Calculated properties

BaCaTi2O6 in Amm2; DFT (r2SCAN) (remark: signs depend on the cell's orientation); piezoelectric constant d15 -27.0 pC/N; piezoelectric constant d24 -28.0 pC/N; piezoelectric constant d31 18.6 pC/N; piezoelectric constant d32 12.2 pC/N; piezoelectric constant d33 -71.7 pC/N
GaMgO4V in P4122; r2SCAN+U and HSE06 (remark: signs depend on the cell's orientation); piezoelectric constant d14 0.1 pC/N
AlLaMoO6 in P312; DFT (r2SCAN) (remark: signs depend on the cell's orientation); piezoelectric constant d14 -27.1 pC/N; piezoelectric constant d22 -5.3 pC/N
AlLa3Se7V in P63; r2SCAN+rVV10 and HSE06 (remark: signs depend on the cell's orientation); piezoelectric constant d14 -1.8 pC/N; piezoelectric constant d15 4.2 pC/N; piezoelectric constant d31 22.6 pC/N; piezoelectric constant d33 -52.3 pC/N